| Formula | Space group | Theory | Result |
|---|---|---|---|
| CaPtZnGa | R3m | PET-OMAD-S (machine-learned potential) | unit cell volume (hexagonal axes) 241.9 Å³; number of atoms in the cell 12; volume per atom 20.16 Å³ |
| Ga2CuLaAg | No. 119 | DFT (PBEsol) | conventional cell volume (Z = 2) 192.4 Å³ |